Calculated properties

r2SCAN predicts that PrInO3 [Pnma] has a F_vib(50 K) of 54 meV/atom, a F_vib(100 K) of 52 meV/atom, a F_vib(200 K) of 41 meV/atom, a F_vib(298 K) of 21 meV/atom, a F_vib(600 K) of -79 meV/atom and a F_vib(1000 K) of -268 meV/atom.
r2SCAN+rVV10 gives Ru (10-11)/LiCl (100) (remark: this method failed a lab check: work of separation) a W_sep of 0.565 J m⁻².
r2SCAN+rVV10 gives C17H12N2O [P-1] a volume per atom of 9.8 A^3/atom.
r2SCAN+rVV10 gives As2 Pt1 Rb2 S6 [P-3] a Bader volume averaged over Rb sites of 27.0 Å^3, a Bader volume averaged over Pt sites of 15.8 Å^3, a Bader volume averaged over As sites of 18.7 Å^3 and a Bader volume averaged over S sites of 27.3 Å^3.
PBEsol gives Ba2TlIO6 [R3] (on the lattice of Sr2TlIO6) a lowest zone-center optical phonon frequency (negative if imaginary) of -74.91 cm^-1, an average high-frequency dielectric constant of 5.492 and a long-wavelength refractive index n_∞ averaged over polarisation directions of 2.344.
r2SCAN gives Pd and Ti on each other's sites in TiPdSi [Pnma] (charge: 0) an energy cost of swapping two nearby atoms of 2.31 eV.
r2SCAN with spin–orbit coupling gives hole carriers in Ba1 Cu2 Se2 [I4/mmm] (remark: The undoped crystal's own electrons and holes change the coefficient by 10 μV/K or more up to 10¹⁸ per cm³ at 600 K and up to 10¹⁹ at 900 K, and the second set's often at heavier doping and lower temperature too. Those values, of which some even have their sign reversed, hang on the gap, and on giving electrons and holes the same relaxation time. r2SCAN usually makes a gap too narrow. HSE06 gives these bands a gap of 1.16 eV) a (PF/τ)_max (300 K) of 17 ×10¹⁰ W/(m K² s), a (PF/τ)_max (600 K) of 44 ×10¹⁰ W/(m K² s) and a (PF/τ)_max (900 K) of 65 ×10¹⁰ W/(m K² s).
r2SCAN gives the (100) surface of In1 Ta4 [C2/m] (13.5 Å thick layer) a mean nearest-neighbour (NN) spacing of 2.833 Å, a height difference between the highest and lowest nuclei in the film of 11.73 Å and a shortest interatomic distance d_min of 2.788 Å.
r2SCAN+rVV10 gives Ag1 In1 Se6 Sn2 [C2/c] a Bader partial charge averaged over Ag sites of 0.36 e, a Bader partial charge averaged over In sites of 1.16 e, a Bader partial charge averaged over Sn sites of 1.26 e and a Bader partial charge averaged over Se sites of -0.67 e.
r2SCAN gives Ba7 In2 Pd2 [Cmmm] a principal EFG component V_zz at the Pd site of -4.40 ×10²¹ V/m², a Pd-site field-gradient asymmetry parameter of 0.11, a Pd quadrupolar coupling constant C_Q (absolute value) of 70.1 MHz, a position of the highest-frequency peak in the palladium NQR spectrum of 21.0 MHz, a principal EFG component V_zz at the In site of 5.31 ×10²¹ V/m² and an In-site field-gradient asymmetry parameter of 0.85.
r2SCAN gives Cu1 Ir3 Y2 [R-3m] an avg. Im ε_inter for λ from 800 to 2500 nm of 49.
HSE06 gives Sc4AgCu2Zn [R-3m] an electronic density of states near the Fermi level (within about 0.2 eV) of 0.539 states/eV per atom, a G_VRH of 43.41 GPa, a modulus of elasticity (Hill average) of 111.2 GPa, a c11 of 150.1 GPa, a c12 of 56.40 GPa and a c13 of 47.34 GPa.